First-principles data

| Compound | Symmetry | System | Functional | Remark | Result |
|---|---|---|---|---|---|
| YIr$_{4}$B$_{4}$ | P4$_{2}$/n | - | r2SCAN | - | shear modulus 52 GPa |
| Ti5NbIn4 | P4/mmm | - | r2SCAN | - | volume 19.0 Å³ per atom |
| rhombohedral zinc indium sulfide | - | +1.5% biaxial strain parallel to (0001) | HSE06+D3 | without LO-TO splitting | highest zone-center phonon 375 cm⁻¹ |
| Zn$_{2}$NI | Pnma | holes | HSE06 with spin–orbit coupling | - | highest power factor over relaxation time (300 K) 18 ×10¹⁰ W/(m K² s); highest power factor over relaxation time (600 K) 28 ×10¹⁰ W/(m K² s); highest power factor over relaxation time (900 K) 30 ×10¹⁰ W/(m K² s) |
| CdZnSn$_{2}$O$_{6}$ | R3 | - | BEEF-vdW | - | electron effective mass 0.17 electron masses |
| hexagonal close-packed technetium | - | - | PBE | - | elastic constant C33 547 GPa; elastic constant C44 122 GPa; elastic constant C66 129 GPa |
| ThPa3NbV4Si3O28 | P1 | - | r2SCAN+U | - | volume 19.1 Å³ per atom |
| Zn3FeCr8S16 | R3m | - | r2SCAN | - | bulk modulus 94 GPa |
| CuGaCl4 | P-42c | temperature: 300, bands: hse06, carriers: electrons, doping: 19 | derived from AMSET without the carriers' screening of phonons (r2SCAN's bands fitted to HSE06's, with spin-orbit coupling), and from the phonons' Boltzmann equation (r2SCAN+U+rVV10) | - | peak figure of merit with electrons at 300 K for the calculated lattice 0.04 |
| Al$_{2}$(PO$_{4}$)(OH)$_{3}$ | C2/m | - | r2SCAN | - | electrons per atom (filled shells, O 2p) 5.1; band centre from the valence band top (filled shells, O 2p) -2.95 eV |
| Mg3Au2Zn2 | Cmmm | (100) surface, 10.1 Å film | PET-MAD-S 1.6 (machine-learned potential) | - | surface energy 1.11 J/m² |
| Ag$_{3}$NiAl$_{4}$ | P4/mmm | - | PBEsol | - | lowest optical phonon at the zone centre (negative if imaginary) 44.89 cm⁻¹ |
| monoclinic lanthanum oxyorthosilicate | - | 300 K | r2SCAN | - | lattice thermal conductivity within one 100 nm grain (a) 1.9 W/(m K); lattice thermal conductivity within one 100 nm grain (b) 1.5 W/(m K); lattice thermal conductivity within one 100 nm grain (c) 1.3 W/(m K) |
| C49 ZrSi$_{2}$(021) on top of monoclinic Y$_{2}$SiO$_{5}$(11$\bar{1}$), lattice match 2 | - | - | r2SCAN+rVV10 | - | shortest distance across 1.75 Å; interface dipole 1.97 eV |
| Ba3CrO5 | I4/mcm | - | HSE06 | - | electronic permittivity 3.87; refractive index 1.97; birefringence 0.050; reflectance below the gap 0.106; electronic polarisability 18.1 Å³ per formula unit |
| Cs2UNp2S6 | C2/m | - | r2SCAN+rVV10 | - | electron effective mass 1.40 electron masses |